First-principles data

According to r²SCAN, Mg4SiN4 (P21/m) has a unit-cell volume (Z = 2) of 203.0 Å³.
At the PET-OMAD-S (machine-learned potential) level, HfTi3Ta4Si4 (Amm2) shows a volume of the conventional unit cell of 398.0 Å³, a number of formula units Z of 2 and a volume per atom of 16.58 Å³.
At the r²SCAN+rVV10 level, RbLiCl2 (Cmcm) shows a unit cell volume of 416.6 Å³ and a number of formula units Z of 4.
At the PET-OMat-S+D3(BJ) (machine-learned potential) level, zinc monoselenide (ZnSe) (No. 194) shows a unit-cell volume (4 atoms) of 74.76 Å³ and a volume per atom of 18.69 Å³.
At the PBEsol level, Mg2STe (No. 8) shows a cell volume V of 877.4 Å³ and a number of formula units Z of 8.
According to r²SCAN, Pb3Se2Te (P-3m1) has a cell volume V of 187.1 Å³, a number of formula units Z of 1 and a volume per atom of 31.18 Å³.
At the HSE06 level, MnPtBr6 (R-3) shows a cell volume (hexagonal axes) of 645.3 Å³ and a number of formula units Z of 3.
At the PET-MAD-S 1.6 (machine-learned potential) level, Zr2Pt2AlBi (No. 122) shows a unit cell volume of 515.5 Å³ and a number of atoms in the cell of 24.